First-principles data

* Ta2MnC (P6_3/mmc, hexagonal): a learned potential, on a structure that the potential relaxed and DFT didn't volume by a learned potential, on a structure that it relaxed and DFT didn't 14.35 Å³ per atom, formation energy by a learned potential, on a structure that it relaxed and DFT didn't -0.325 eV per atom, energy above rivals by a learned potential, on a structure that it relaxed and DFT didn't 213 meV per atom
* ZrGe (Fm-3m): a learned potential, on a structure that the potential relaxed and DFT didn't volume by a learned potential, on a structure that it relaxed and DFT didn't 20.05 Å³ per atom, formation energy by a learned potential, on a structure that it relaxed and DFT didn't -0.786 eV per atom, energy above rivals by a learned potential, on a structure that it relaxed and DFT didn't 82 meV per atom